{"formula": "BaAgP3O9", "sg": "P212121", "case": "C on O's site, site 4a at 0.08 0.4 0.77, in the growth that favours it most", "xc": "r2SCAN with HSE06 band edges", "remark": "further charges may be stable", "energy of defect formation with the Fermi level at the gap centre [eV]": 4.42}
{"formula": "AgCuCdSiTe4", "sg": "I-4", "case": "(110) biaxial strain, ε = +1%", "xc": "HSE06", "lowest ω_opt(Γ) (< 0 if imaginary) [cm-1]": 38.27}
{"formula": "Ti4FeCu", "sg": "P4/mmm", "xc": "r²SCAN", "N_3d(EF) of Ti in states/(eV·Ti atom)": 0.54, "N_3d(EF) of Fe in states/(eV·Fe atom)": 0.42, "N_3d(EF) of Cu in states/(eV·Cu atom)": 0.079}
{"formula": "BeZnS2", "sg": "P-4m2", "xc": "WC", "directionally averaged hole effective mass (harmonic mean) [mₑ]": 0.435}
{"formula": "YScCuGa", "sg": "F-43m", "xc": "r²SCAN", "mean Bader atomic volume of yttrium [Å³]": 16.0, "mean Bader atomic volume of scandium [Å³]": 12.7, "mean Bader atomic volume of copper [Å³]": 23.1, "mean Bader atomic volume of gallium [Å³]": 28.0}
{"formula": "Pb2TaNbO7", "sg": "Amm2", "xc": "r²SCAN", "E_form [eV per atom]": -2.47}
{"formula": "AlGa3P2AsSb", "sg": "Pmm2", "xc": "PET-MAD-S 1.6+D3(BJ) (machine-learned potential)", "E_form [eV per atom]": -0.42}
{"formula": "CrMoO3", "sg": "P-3", "case": "transition: Néel", "xc": "HSE06 fit to orders", "molecular-field Néel point (HSE06 fit to ordered spin states) [K]": 2413, "HSE06 Weiss constant from a fit to ordered spin states [K]": -904}
{"formula": "Sc2MgZn16", "sg": "R3m", "xc": "r²SCAN", "shortest Zn–Zn distance [Å]": 2.48, "distance between the nearest magnesium and zinc atoms [Å]": 2.69, "distance between the nearest scandium and zinc atoms [Å]": 2.89}
{"formula": "NaLaSe2", "sg": "R-3m", "xc": "WC", "CBM effective mass [mₑ]": 0.57}
{"formula": "CuAsO4", "sg": "C2/m", "case": "interstitial hydrogen", "xc": "r2SCAN+rVV10 with HSE06 band edges", "(1+/0) donor level above the valence band [eV]": 1.50, "(1+/0) donor level below the conduction band [eV]": 0.65}
{"formula": "VMoSi4C6", "sg": "P3m1", "xc": "PBEsol", "mean atomic volume [A^3/atom]": 10.9}